DFT results

In₂CoZr₃Hf₃ (space group P6̄2m, No. 189); MACE-MPA-0 (machine-learned potential); cell volume (Z = 1): 189.9 Å³
AlGa₂As₃ (space group P3m1, No. 156); GFN1-xTB (tight binding); volume of the conventional unit cell (Z = 1): 139.3 Å³
RhNaSe₂ (space group R3̄m, No. 166); r2SCAN; unit cell volume (hexagonal axes, 12 atoms): 243.5 Å³
barium yttrium tantalate (space group Fm3̄m, No. 225); r2SCAN; cell volume V (40 atoms): 605.2 Å³